Ca3Ga2Ge4O14 (space group #5) was studied in r2SCAN meta-GGA (remark: without LO-TO splitting), where its highest zone-center phonon equals 849 cm-1.